Simulation summary

- monoclinic Ag₂NiGeO₄ (#10), temperature: 300: Boltzmann equation in r²SCAN+U r2SCAN+U BTE mode-averaged phonon linewidth normalized by frequency at 300 K 1.19 %, κC/(κP + κC) at T = 300 K (r2SCAN+U phonon BTE) 0.96 %
- O3-lithium chromium oxide, temperature: 300: Boltzmann equation in r²SCAN+U r2SCAN+U BTE mode-averaged phonon linewidth normalized by frequency at 300 K 2.37 %, κC/(κP + κC) at T = 300 K (r2SCAN+U phonon BTE) 1.58 %